DFT results

With r²SCAN with spin–orbit coupling, we obtain for PaRhSbH (P3m1) a valence spin splitting of 12 meV, a valence spin splitting coefficient α of 0.15 eV Å and a conduction spin splitting of 170 meV.
Calculations on scheelite-type AgReO4 with r²SCAN with spin–orbit coupling yield a valence spin splitting of 0.00 meV, a valence spin splitting coefficient α of 0.00 eV Å, a conduction spin splitting of 0.00 meV and a conduction spin splitting coefficient α of 0.00 eV Å.
With r²SCAN with spin–orbit coupling, we obtain for RbSrScF6 (Imma) a valence spin splitting of 0.00 meV, a valence spin splitting coefficient α of 0.00 eV Å, a conduction spin splitting of 0.00 meV and a conduction spin splitting coefficient α of 0.00 eV Å.
Calculations on orthorhombic YP5O14 with r²SCAN with spin–orbit coupling yield a valence spin splitting of 0.00 meV, a valence spin splitting coefficient α of 0.00 eV Å, a conduction spin splitting of 0.00 meV and a conduction spin splitting coefficient α of 0.00 eV Å.